DFT results

With N12, we obtain for Al3BN2P2 (Pm) a volume of 12.7 A^3/atom.
Calculations on Ca6LaZn2 (C2/m) with r²SCAN yield a bulk resistivity times mean free path along the axis where the product is largest of 42.1 ×10⁻¹⁶ Ω m².
With GGA-PBEsol, we obtain for Sn₄Si₉C (Cm, No. 8) a G_Hill of 41.46 GPa, a Young's modulus (Voigt–Reuss–Hill average) of 104.5 GPa, a maximum zone-centre vibrational frequency of the computational cell of 679.2 cm-1, a Poisson's ratio (Hill) of 0.260, a longitudinal wave speed cL in a polycrystal of 5.583 km s⁻¹ and a S-wave velocity of the polycrystalline material of 3.178 km s⁻¹.
With HSE, we obtain for antisite magnesium on the tungsten sublattice (Mg(W)) in double perovskite barium magnesium tungstate (Fm-3m, No. 225) a (0/-1) defect level above the top of the valence band of 1.18 eV, a (0/-1) defect level below the bottom of the conduction band of 3.14 eV, a (-1/-3) defect level above the top of the valence band of 1.66 eV, a (-1/-3) defect level below the bottom of the conduction band of 2.66 eV, a (-3/-4) defect level above the top of the valence band of 2.12 eV and a (-3/-4) defect level below the bottom of the conduction band of 2.19 eV.